First-principles data

With DFT-r2SCAN, we obtain for Sc₂CrO₆ (C2/c, monoclinic) a volume of 11.2 Å³ per atom.

With DFT-r2SCAN, we obtain for Fe₃RuRh₂ (P-3m1, trigonal) a volume of 13.4 Å³ per atom.